Calculated properties

Task: estimate the r²SCAN+rVV10 result for monoclinic germanium monophosphide.
Answer: rigidity modulus 27 GPa and elastic modulus (E) 65 GPa

Q: What does r²SCAN with HSE06 band edges give for crystalline TcW on amorphous HfO2 with 4.5 O/nm² between them (remark: a learned potential made the glass; doubtful)?
A: The EF − Ev at the interface is 3.622 eV.